DFT results

According to DFT-r2SCAN, FePt₃O₈ [P6₃mc] has a magnetic moment on the iron atom of 3.70 μB and a magnetic moment on the platinum atom of -0.07 μB.
According to r2SCAN+rVV10, K3CePu2Se6 [C2/m] has a magnetic moment on the cerium atom of 1.03 μB and a magnetic moment on the plutonium atom of 4.83 μB.
According to r2SCAN+U, Ra₂YbWO₆ [Fm3̄m] has a magnetic moment on the ytterbium atom of 0.49 μB and a magnetic moment on the tungsten atom of -0.25 μB.
At the DFT-r2SCAN level, Rb₂AcF₆ [Immm] shows a magnetic moment on the actinium atom of 0.06 μB.
According to r2SCAN+rVV10, Sc3I7Br [P3m1] has a magnetic moment on the scandium atom of 0.23 μB.